Simulation summary

| compound | space group | case | functional | isochoric heat capacity at T = 298 K from harmonic lattice dynamics (DFT-PBEsol) [J/(mol K)] |
|---|---|---|---|---|
| CsErZnTe3 | Cmcm | - | PBEsol, harmonic, at constant volume | 146.4 |
| SrCdAsH | P4/nmm | - | PBEsol, harmonic, at constant volume | 80.8 |
| PoTe | Fm-3m | - | PBEsol, harmonic, at constant volume | 49.4 |
| Tl3TaTe4 | I-43m | - | PBEsol, harmonic, at constant volume | 196.0 |
| CsMg4P3 | P4/mmm | element: Cs | PBEsol, harmonic, at constant volume | 180.0 |
| Ca(ClO4)2 | I-4 | - | PBEsol, harmonic, at constant volume | 179 |
| CsCl-type PdAl | - | - | PBEsol, harmonic, at constant volume | 46.2 |
| LiBeN | R3m | - | PBEsol, harmonic, at constant volume | 43.2 |
| Li4BaAl | R-3m | element: Ba | PBEsol, harmonic, at constant volume | 133.8 |
| YScPdCu | P4/nmm | - | PBEsol, harmonic, at constant volume | 96.4 |
| Cs2Pb2ClF5 | Imm2 | - | PBEsol, harmonic, at constant volume | 240 |
| CsPaO3 | Pm-3m | - | PBEsol, harmonic, at constant volume | 110.0 |
| ordered ScGa0.5Al0.5 | Cmcm | - | PBEsol, harmonic, at constant volume | 46.4 |
| Tl2PdSnSe4 | I4/mcm | element: Tl | PBEsol, harmonic, at constant volume | 193.6 |
| TaO2I | Cmcm | - | PBEsol, harmonic, at constant volume | 82.0 |
| GaZr2GeTe2 | P-4m2 | - | PBEsol, harmonic, at constant volume | 142.8 |
| Gd2MgFeO6 | R-3 | - | PBEsol, harmonic, at constant volume | 194 |
| PaAu2Al2 | I4/mmm | element: Au | PBEsol, harmonic, at constant volume | 116.5 |
| BaMg5Sb4 | I-4m2 | element: Ba | PBEsol, harmonic, at constant volume | 236 |
| Li4Hf16Pd17Sn17 | I-4 | element: Sn | PBEsol, harmonic, at constant volume | 1274 |
| NbZn2 | Fd-3m | element: Zn | PBEsol, harmonic, at constant volume | 70.2 |
| BaRh2Ge2 | I4/mmm | - | PBEsol, harmonic, at constant volume | 118.0 |
| ThTiO4 | I41/a | - | PBEsol, harmonic, at constant volume | 117.0 |
| Li2NiP2 | I-4m2 | - | PBEsol, harmonic, at constant volume | 104.5 |